TiVMoN3 [P3m1] | SCAN | conventional cell volume (Z = 1) 56.10 Å³
orthorhombic CoPdGeSi [Pmn2_1, No. 31] | DFT-PBEsol | conventional cell volume (Z = 2) 108.8 Å³ | volume per atom 13.60 Å³
YbInBr3 [Cmcm] | r2SCAN+rVV10 | conventional cell volume (Z = 4) 628.2 Å³
beta-divanadium nitride [P-31m, No. 162] | PET-OMat-S (machine-learned potential) | conventional cell volume (Z = 3) 94.97 Å³ | volume per atom 10.55 Å³
monoclinic Ge2Ga2Bi2SeS [Pm, No. 6] | r2SCAN+D3(BJ) | conventional cell volume 218.4 Å³ | number of formula units Z 1 | volume per atom 27.30 Å³
monoclinic SrHfSiO5 [C2/c, No. 15] | r2SCAN+rVV10 | conventional cell volume 423.0 Å³ | number of formula units Z 4 | volume per atom 13.22 Å³
tetragonal cesium superoxide | PET-OMATPES (a learned potential that was trained on r2SCAN), at its own relaxed structure and not DFT's | conventional cell volume (6 atoms) 139.4 Å³
orthorhombic CoMnCTe [Pmn2_1, No. 31] | MACE-MPA-0 (machine-learned potential) | conventional cell volume 110.9 Å³ | number of atoms in the cell 8
D022 TaAl3 [I4/mmm] | r2SCAN0 | conventional cell volume (8 atoms) 123.9 Å³
tetragonal TiTaMo2 [P4/mmm, No. 123] | PET-OMat-S (machine-learned potential) | conventional cell volume 65.46 Å³ | number of atoms in the cell 4
monoclinic La2IrGe2 [C2/m, No. 12] | r2SCAN+rVV10 | conventional cell volume (20 atoms) 468.6 Å³
hexagonal EuPt2B [P6_222, No. 180] | PBE+U | conventional cell volume 209.5 Å³ | number of formula units Z 3
Pd2CoNi [P-6m2] | DFT-PBEsol | conventional cell volume 50.98 Å³ | number of atoms in the cell 4 | volume per atom 12.74 Å³
zinc-blende ZnSe | DFT-PBEsol | conventional cell volume 179.5 Å³ | number of formula units Z 4 | volume per atom 22.44 Å³
tetragonal Ca4Bi2O [I4/mmm, No. 139] | vdW-DF-cx | conventional cell volume (Z = 2) 364.3 Å³
TaNS [P4/nmm] | DFT-PBEsol | conventional cell volume 75.41 Å³ | number of formula units Z 2
monoclinic Sc3Tl2InSe6 [C2/m, No. 12] | PET-MAD-S 1.6 (machine-learned potential) | conventional cell volume (Z = 2) 623.5 Å³
tetragonal silicon phosphide [I4mm, No. 107] | DFT-r2SCAN | conventional cell volume 64.04 Å³ | number of atoms in the cell 4
ZrCo4Zn [F-43m] | DFT-r2SCAN | conventional cell volume (24 atoms) 311.5 Å³ | volume per atom 12.98 Å³
CsCaHF2 [P4/mmm] | DFT (LDA) | conventional cell volume 86.48 Å³ | number of formula units Z 1
L11 NiCu [R-3m] | PET-OMat-S (machine-learned potential) | conventional cell volume (hexagonal axes, Z = 3) 66.99 Å³
cubic copper(I) tetracyanoborate [P-43m, No. 215] | DFT-r2SCAN | conventional cell volume 156.3 Å³ | number of formula units Z 1 | volume per atom 15.63 Å³
tetragonal Pb4SnS3Te2 [I4mm, No. 107] | DFT-PBE | conventional cell volume 618.8 Å³ | number of formula units Z 2 | volume per atom 30.94 Å³
IrAuCd2In2 [P4/mmm] | HSE12s | conventional cell volume 540.8 Å³ | number of formula units Z 4
rhombohedral Y2In3Al2N7 [R3m, No. 160] | DFT-PBEsol | conventional cell volume (hexagonal axes, 42 atoms) 498.5 Å³ | volume per atom 11.87 Å³
cubic In4BiSb3 [P-43m, No. 215] | PET-OMat-S (machine-learned potential) | conventional cell volume 299.8 Å³ | number of formula units Z 1
hexagonal LuGaO3 [P6_3/mmc, No. 194] | MACE-MPA-0 (machine-learned potential) | conventional cell volume 121.3 Å³ | number of atoms in the cell 10
Zn2SiS4 [I-4] | r2SCAN+rVV10 | conventional cell volume 275.4 Å³ | number of formula units Z 2 | volume per atom 19.67 Å³
As2O3 [P-421c] | DFT-PBEsol | conventional cell volume (20 atoms) 321.8 Å³ | volume per atom 16.09 Å³
rhombohedral Sc3InAlN5 [R3m, No. 160] | DFT-PBE | conventional cell volume (hexagonal axes) 336.9 Å³ | number of formula units Z 3
tetragonal Ga5Al2Sb7 [I-4m2, No. 119] | DFT-r2SCAN | conventional cell volume (28 atoms) 814.2 Å³
LuGaB4 [Cmmm] | DFT-r2SCAN | conventional cell volume (Z = 4) 243.1 Å³ | volume per atom 10.13 Å³